We ran DFT-PBEsol on a neutral Ir vacancy (next to 10 Ir and 2 Zr) in ZrIr7 in Fm-3m (32 atoms/cell) and found that its density of states within about 0.4 eV of the Fermi level is 0.766 states/eV per atom.
When L12 Pt3Sn is calculated with LAK, the density of states within about 0.4 eV of the Fermi level is 0.328 states/eV per atom.
We ran hybrid DFT (HSE06) on MgCuSn2Sb4 in I-4 and found that its density of states within about 0.4 eV of the Fermi level is 0.293 states/eV per atom.
When ZrPt4S4Se6 in P3m1 is calculated with GFN1-xTB (tight binding), the density of states within about 0.4 eV of the Fermi level is 0.343 states/eV per atom.
When Sr4In3AuN4 in I4mm (+1.5% (001) biaxial strain) is calculated with r²SCAN-L, the density of states within about 0.4 eV of the Fermi level is 0.402 states/eV per atom.
We ran DFT (r2SCAN) on Ca2Au3InAl4 in P-4m2 and found that its density of states within about 0.4 eV of the Fermi level is 0.386 states/eV per atom.
We ran OFR2 on a Cs-on-Ba substitution in BaSi2 in P6/mmm (1 out of 12) and found that its density of states within about 0.4 eV of the Fermi level is 0.526 states/eV per atom.
When Hf2ZrCr3N6 in P-62m is calculated with HSEsol (remark: doubtful: the average over energy may be far from the value at the Fermi level itself, and can even change the other way), the density of states within about 0.4 eV of the Fermi level is 0.307 states/eV per atom.
When Sc2TiNbO7 in Cm is calculated with HLE17 (remark: doubtful: a missing or small moment may come from starting with too little spin, or none), the density of states within about 0.4 eV of the Fermi level is 0.346 states/eV per atom.
We ran DFT-PBEsol on a neutral Au antisite on the Mg site in Mg2Pd9Au in P4/mmm (24 atoms/cell) and found that its density of states within about 0.4 eV of the Fermi level is 0.918 states/eV per atom.
When a neutral Sn vacancy (site 6 of 6) in CdSn6ZnO8 in Pm (32 atoms/cell) is calculated with OFR2, the density of states within about 0.4 eV of the Fermi level is 0.142 states/eV per atom.
When Pd2AuSn in Fm-3m is calculated with DFT-PBEsol, the density of states within about 0.4 eV of the Fermi level is 0.408 states/eV per atom.
When PdAu2Se in Cmcm is calculated with hybrid DFT (HSE06), the density of states within about 0.4 eV of the Fermi level is 0.247 states/eV per atom.
When a neutral Y vacancy (next to 3 Ga, 12 Rh and 1 Y) in Y3Rh8Ga in Cm (36 atoms/cell) is calculated with DFT-PBEsol, the density of states within about 0.4 eV of the Fermi level is 0.871 states/eV per atom.
When Sc6CoNi3Zn2 in I4mm (-0.8% (001) biaxial strain) is calculated with r²SCAN+rVV10, the density of states within about 0.4 eV of the Fermi level is 0.629 states/eV per atom, the energy relative to the unstrained cell is 1.385 meV/atom and the mean in-plane stress, positive in tension is -1.574 GPa.
When a neutral Ge vacancy in Ti4Si3Ge in P2/m (32 atoms/cell) is calculated with HISS, the density of states within about 0.4 eV of the Fermi level is 0.400 states/eV per atom.
We ran hybrid DFT (HSE06) on a neutral Sn vacancy (5-fold site) in Sr2Pd4Sn3As in P-4m2 (30 atoms/cell) and found that its density of states within about 0.4 eV of the Fermi level is 0.353 states/eV per atom.
When a neutral In vacancy (next to 12 Cu, 1 In and 3 Sn) in Cu8In3Sn in Cm (36-atom cell) is calculated with PBEsol+D3(BJ), the density of states within about 0.4 eV of the Fermi level is 0.304 states/eV per atom.
We ran DFT (r2SCAN) on Pt substituting for Cu in Pd5AuCu2 in I4/mmm (1 in 8) and found that its density of states within about 0.4 eV of the Fermi level is 0.919 states/eV per atom.
When a Ta-on-Zr substitution in FeB-type ZrGe (1 out of 16) is calculated with hybrid DFT (HSE06) (remark: doubtful: the average over energy may be far from the value at the Fermi level itself, and can even change the other way), the density of states within about 0.4 eV of the Fermi level is 0.241 states/eV per atom.
We ran optB88-vdW on Ca2Pt7GaSi3 in I-4m2 and found that its density of states within about 0.4 eV of the Fermi level is 0.293 states/eV per atom.
We ran HSE12s on a N-on-S substitution (next to 3 Mo) in TiMo3S2Se6 in Cm (1 out of 4) and found that its density of states within about 0.4 eV of the Fermi level is 0.199 states/eV per atom.
When a Rh-on-Bi substitution in Bi2O2Te in I4/mmm (1 out of 10) is calculated with DFT (LDA), the density of states within about 0.4 eV of the Fermi level is 0.492 states/eV per atom, the spin polarisation near the Fermi level is -10.27 %, the net spin moment of the cell is 1.219 μB and the largest spin moment on one atom is 0.523 μB.
We ran DFT-PBEsol on a neutral H interstitial defect in ScMnFe2C in P4/mmm (40 atoms/cell) and found that its density of states within about 0.4 eV of the Fermi level is 0.923 states/eV per atom, its net spin moment of the cell is 0.000 μB and its largest spin moment on one atom is 1.433 μB.
When a neutral La vacancy (8-fold site) in La8SiBi5 in I-4 (28 atoms/cell) is calculated with DFT (r2SCAN), the density of states within about 0.4 eV of the Fermi level is 0.812 states/eV per atom.
When Ta5Mo in P-1 is calculated with HISS, the density of states within about 0.4 eV of the Fermi level is 0.808 states/eV per atom.
When a neutral Sc vacancy (8-fold site) in Sc3Cu2Al in P4/mmm (24-atom cell) is calculated with r²SCAN-L, the density of states within about 0.4 eV of the Fermi level is 0.700 states/eV per atom.
When a Pb-on-Ga substitution in La2Ag3GaAl4 in P-4m2 (1 out of 4) is calculated with OFR2, the density of states within about 0.4 eV of the Fermi level is 0.448 states/eV per atom.
When Cr substituting for Mn in MnFePt3Ni3 in P-4m2 (1 in 4) is calculated with DFT-PBEsol, the density of states within about 0.4 eV of the Fermi level is 0.852 states/eV per atom, the spin polarisation near the Fermi level is -3.97 %, the net spin moment of the cell is 37.15 μB and the largest spin moment on one atom is 3.618 μB.
We ran HSE12s+SOC on W2Ir3Ru3 in P-3m1 and found that its density of states within about 0.4 eV of the Fermi level is 0.329 states/eV per atom.
When a neutral Au vacancy (12-fold site) in LaAu9Zn3 in P-1 (26 atoms/cell) is calculated with DFT (r2SCAN), the density of states within about 0.4 eV of the Fermi level is 0.322 states/eV per atom.
We ran DFT (LDA) on Ta substituting for V in VFe4Au in F-43m (1 in 4) (remark: doubtful) and found that its density of states within about 0.4 eV of the Fermi level is 0.828 states/eV per atom, its spin polarisation near the Fermi level is -10.31 %, its net spin moment of the cell is 23.32 μB and its largest spin moment on one atom is 1.683 μB.